TlFe₂Se₂ (thallium iron selenide) (Cmcm)
functional: r²SCAN shifted to the HSE06 gap
long-wavelength refractive index: 3.49
ion-clamped dielectric constant: 12.2
index of refraction at 589 nm: 3.82
optical anisotropy Δn in the long-wavelength limit: 0.684
optical anisotropy Δn (589 nm): 1.245
direct absorption onset at α = 1 μm⁻¹: 1.04 eV

EuTa₂O₆ (europium tantalum oxide) (Pnma), transition: Néel
functional: r²SCAN fit to orders
mean-field Néel temperature T_N from energy mapping: 19 K
Weiss constant from a fit to ordered spin states: -32 K

Cr₄PdAlS₈ (chromium palladium aluminum sulfide) (F4̄3m), up-up-down-down magnetic structure
functional: MVS
total magnetic moment per atom: 0.00 μB per atom

CaHfO₃/KTaₓNb₁₋ₓO₃ (x = 0.75) interface, strained to SrTiO₃ (001)
functional: a dielectric-dependent hybrid with spin–orbit coupling
valence band offset ΔEv (positive if lower in KTa₀.₇₅Nb₀.₂₅O₃): -0.047 eV
calculated energy gap of CaHfO₃: 6.712 eV
calculated energy gap of KTa₀.₇₅Nb₀.₂₅O₃: 3.551 eV

K1 Se4 Si1 Y1 (P2₁)
functional: r²SCAN+rVV10
average QTAIM atomic volume of K: 22.0 Å3
average QTAIM atomic volume of Y: 15.5 Å3
average QTAIM atomic volume of Si: 7.7 Å3
average QTAIM atomic volume of Se: 36.7 Å3

CdHfN₂ (cadmium hafnium nitride) (I4₁/amd)
functional: r2SCAN
calculated band-gap energy: 1.00 eV

LuTe₂ (lutetium telluride) (Pnnm)
functional: r2SCAN
theoretical density: 7.03 g cm⁻³
signed distance to the hull of all other phases (positive above): 48 meV/atom
energy of cohesion: 4.20 eV atom⁻¹

amorphous Si4O5N2, interstitial O, mean over sites
functional: HSE06
remark: this method missed its lab check in oxides; a learned potential made the glass; HSE06 spreads holes too much in silica; only 1 of 6 sites gave a value
vertical charge transition level above the VBM, charge -1 to 0: 0.60 eV
EC − Et, vertical transition -1 → 0: 4.72 eV
vertical charge transition level above the VBM, charge -2 to -1: 1.06 eV
EC − Et, vertical transition -2 → -1: 4.01 eV

Sc2O2Te (I4/mmm)
functional: HSE06 with spin–orbit coupling
a-axis Seebeck coefficient αa (undoped, T = 300 K): 522 μV K⁻¹
a-axis Seebeck coefficient αa (undoped, T = 600 K): 304 μV K⁻¹
a-axis Seebeck coefficient αa (undoped, T = 900 K): 230 μV K⁻¹
Seebeck coefficient along c at zero doping and T = 300 K: 964 μV K⁻¹
Seebeck coefficient along c at zero doping and T = 600 K: 575 μV K⁻¹
Seebeck coefficient along c at zero doping and T = 900 K: 439 μV K⁻¹

As1 Ge1 P1 Zn1 (R3m)
functional: r2SCAN
heat of formation: -0.21 eV atom⁻¹

CdSnBr₄ (cadmium tin bromide) (C2/m)
functional: r²SCAN+rVV10
E_above_hull: 39 meV/atom
energy of cohesion: 2.69 eV atom⁻¹
theoretical density: 4.86 g cm⁻³
ΔEf with SOC: -0.892 eV atom⁻¹

Mg2InSbO6 (R3), +2% uniaxial strain along [0001]
functional: r2SCAN
volume: 11.3 Å^3/atom

Ag₂Cu₃ intermetallic (R3̄m), (101̄1)-oriented surface, t_film = 4.7 Å
functional: r2SCAN
workfunction: 4.39 eV

TiCoRuAl (F-43m), electrons
functional: HSE06 with spin–orbit coupling
largest ratio of power factor to scattering time at room temperature: 45 ×10¹⁰ W/(m K² s)
largest ratio of power factor to scattering time at 600 K: 84 ×10¹⁰ W/(m K² s)
largest ratio of power factor to scattering time at 900 K: 120 ×10¹⁰ W/(m K² s)

CaSc2S4 (Pnma)
functional: r2SCAN
rms atomic displacement of calcium per Cartesian direction at 0 K: 0.055 Å
rms atomic displacement of scandium per Cartesian direction at 0 K: 0.046 Å
rms atomic displacement of sulfur per Cartesian direction at 0 K: 0.051 Å

Ag2 Au1 P1 S4 (Fmm2)
functional: HSE06
ion-clamped dielectric constant: 6.14
optical refractive index: 2.48
birefringence: 0.204
reflectance in the transparent region below the gap: 0.181
αe: 26.9 Å³ per formula unit